Calculated properties

crystal, symmetry, case, method, remark, result
intermetallic RhPtAg, P4/nmm, -, r²SCAN, -, Rh-site V_zz -1.92 ×10²¹ V/m²; η_Q(Rh) 0.00; Ag-site V_zz -0.62 ×10²¹ V/m²; η_Q(Ag) 0.00
Y3Au2Ga, P4/mmm, -, r²SCAN, "metallic, and in good metals electrons carry most of the heat", carrier thermal conductivity at 300 K according to the Wiedemann–Franz law 18 W/m·K; K/G 2.34; speed of sound (longitudinal) 3.89 km s⁻¹; v_t 2.03 km s⁻¹; Debye-averaged speed of sound 2.27 km s⁻¹; Debye temperature θ_D 238 K; glass limit of κ_lat 0.55 W/m·K
iron boride Fe3B2, P4/mbm, "(101) surface, 7.5 Å slab", PBEsol, -, DOS within ~0.2 eV of E_F 0.795 states/eV per atom; DOS spin polarization near E_F -25.42 %; highest spin moment of any atom 2.293 Bohr magnetons
cesium sodium molybdenum fluoride Cs2NaMoF6, Fm-3m, -, r2SCAN+U, -, local magnetic moment on Mo 1.76 Bohr magnetons; local magnetic moment on F 0.03 Bohr magnetons
InAlSe3, Cmc21, at 300 K, r2SCAN+rVV10, -, lattice thermal conductivity 2.9 W/m·K; κ_L (isotopically pure) 3.0 W/m·K; lattice thermal conductivity at a crystallite size of 100 nm 1.8 W/m·K; lattice thermal diffusivity (D_lat) 2.0 mm²/s; C_V 1.50 MJ/(m³ K); heat-capacity-weighted anharmonic linewidth-to-frequency ratio in percent 2.1
MgGa2, P63/mmc, "(0001) surface, ending in half a plane of Mg over Ga", r²SCAN, -, E_surf 0.89 J/m^2
Ga2SbP, I-42d, "Fe_Ga, growth conditions most conducive to defect formation", r2SCAN with HSE06 band edges, -, E_form at the VBM (q = +1) 1.49 eV; E_form at the VBM (q = 0) 1.33 eV; E_form at the VBM (q = -1) 1.88 eV; E_form at the VBM (q = -2) 3.19 eV; E_form at the VBM (q = -3) 5.45 eV
hafnium zirconium tin oxide HfZrSn2O6, R3, -, r2SCAN+rVV10, -, density ρ 5.85 g/cm3; energy above the convex hull of competing phases 157 meV per atom; energy of cohesion 6.40 eV atom⁻¹
beryllium tin antimonide BeSnSb2, I-42d, "(101) surface, top layer half a plane of Sb, then Sn", r2SCAN+rVV10, -, Δz of surface Sb (positive away from the slab center) -0.26 Å
CsK2SnBS5, P-1, -, r2SCAN+rVV10, -, compression modulus 18 GPa
Co2MnFe3(PO4)6, R3, -, r2SCAN+U, -, energy above hull (E_hull) 41 meV per atom; density ρ 3.57 g/cm3
silver lead molybdenum oxide Ag2PbMo2O8, R-3m, -, r²SCAN, doubtful, effective mass of electrons 1.56 m_0
Y3PO3, C2/m, holes, r2SCAN + spin-orbit coupling, -, "(PF/τ)_max (300 K, abs(S) ≥ 100 μV/K) 19 ×10¹⁰ W/(m K² s)"
Mg2Au2SbAs, Pm, -, r²SCAN, -, theoretical energy gap including spin-orbit interaction 0.00 eV
In2SiTe6, C2/c, -, a search for surface states (r2SCAN+rVV10), may differ on a face or cut of like energy, theoretical in-gap extent of unoccupied surface states below the bulk CBM 0.00 eV; theoretical energy by which filled surface states extend into the bandgap 0.00 eV; theoretical energy range of the band gap covered by surface states 0.00 eV
LiSbO3 (lithium metaantimonate), R3c, -, HSE06, -, theoretical energy gap 3.88 eV
intermetallic Ba4SrIn, P4/mmm, -, r²SCAN, -, PDOS(E_F) of barium 5d orbitals per eV per atom of Ba 0.37; PDOS(E_F) of strontium 4d orbitals per eV per atom of Sr 0.24; PDOS(E_F) of indium 5s orbitals per eV per atom of In 0.028; PDOS(E_F) of indium 5p orbitals per eV per atom of In 0.53
barium cadmium thorium sulfide Ba2CdThS5, Cmc21, -, r2SCAN+rVV10, -, Cd-site V_zz 15.1 ×10²¹ V/m²; η_Q(Cd) 0.43; Th-site V_zz 15.9 ×10²¹ V/m²; η_Q(Th) 0.57; Th NQCC (absolute value) 1199 MHz; highest nuclear quadrupole resonance frequency of thorium 341 MHz
I-42m Cu2ZnGeSe4(101) on F-43m CuI(110), -, -, r2SCAN+rVV10 with HSE06 band edges, -, valence band lineup (Cu2ZnGeSe4 measured from CuI) -0.206 eV; conduction band lineup (Cu2ZnGeSe4 measured from CuI) -1.97 eV
barium palladium antimonide BaPd2Sb2, P21/m, -, r2SCAN+rVV10, -, occupation n_5p per Ba atom 6.0; centre of gravity of the occupied Ba 5p states with respect to the Fermi energy -13.41 eV; occupation n_4d per Pd atom 9.4; centre of gravity of the occupied Pd 4d states with respect to the Fermi energy -3.18 eV; occupation n_5s per Sb atom 1.7; centre of gravity of the occupied Sb 5s states with respect to the Fermi energy -9.48 eV
Ag2BeSiTe4, I-4, -, r2SCAN+rVV10, -, "m*_DOS (electrons) 0.57 m_0; effective density of states in the conduction band at 300 K 1.1e+19 cm^-3; energy separation to the next conduction band 1.21 eV; hole effective mass 0.44 m_0; m*_DOS,h 0.44 m_0; effective density of states in the valence band at 300 K 7.2e+18 cm^-3"
P4/mmm MnPd(001)/Cmc21 BaMgF4(010), -, -, r2SCAN+rVV10, -, shortest interatomic distance across the interface 2.54 Å; interface dipole Δ 0.79 eV
rutile nickelous fluoride, P42/mnm, -, r2SCAN+U, -, mean Bader effective charge Q_B of Ni 1.51 e; mean Bader effective charge Q_B of F -0.75 e
intermetallic Fe3Ni4Ir, C2/m, -, r²SCAN, -, magnetic moment per atom 1.55 μB/atom